First-principles data

Task: estimate the r2SCAN meta-GGA result for cubic IrMnCrSi [F-43m, no. 216].
Answer: permittivity at 633 nm (ε1) 18 and permittivity at 633 nm (ε2) 16

Q: What does r2SCAN meta-GGA give for orthorhombic In2AuAg3 [Cmmm, no. 65]?
A: The permittivity at 633 nm (ε1) is -23 and the permittivity at 633 nm (ε2) is 13.

Q: What does r2SCAN meta-GGA give for Mg2HfPt9 [P4/mmm]?
A: The permittivity at 633 nm (ε1) is 11 and the permittivity at 633 nm (ε2) is 26.

Q: What does r2SCAN meta-GGA give for tetragonal PtCaP [I41md, no. 109]?
A: The permittivity at 633 nm (ε1) is -5.4 and the permittivity at 633 nm (ε2) is 12.

Q: What does r2SCAN meta-GGA give for orthorhombic RuTaSi [Pnma, no. 62]?
A: The permittivity at 633 nm (ε1) is 7.8 and the permittivity at 633 nm (ε2) is 24.

Q: What does r2SCAN meta-GGA give for tetragonal Zn2Rh4NiGe [P4/mmm, no. 123]?
A: The permittivity at 633 nm (ε1) is -0.34 and the permittivity at 633 nm (ε2) is 27.

Q: What does r2SCAN meta-GGA give for orthorhombic Pd3Y2Ge5 [Ibam, no. 72]?
A: The permittivity at 633 nm (ε1) is -1.7 and the permittivity at 633 nm (ε2) is 20.

Task: estimate the r2SCAN meta-GGA result for tetragonal Ga2Y5B8 [P4/mbm, no. 127].
Answer: permittivity at 633 nm (ε1) 2.6 and permittivity at 633 nm (ε2) 17